AMSET without the carriers' screening of phonons (r2SCAN's bands fitted to HSE06's, with spin-orbit coupling) run on Bi2Nb3Te5 (I-43m, no. 217), temperature: 600, bands: hse06, carriers: holes, doping: 19 finished: Seebeck coefficient with 10¹⁹ holes per cm³ at 600 K by AMSET = 460 μV/K, peak power factor with holes at 600 K by AMSET = 86.3 μW/(cm K²), peak power factor with holes at 600 K by AMSET along the best axis = 86.3 μW/(cm K²), ratio of the best axis's peak power factor with holes at 600 K by AMSET to the worst axis's at that doping = 1.0, peak figure of merit with holes at 600 K for an assumed lattice = 2.15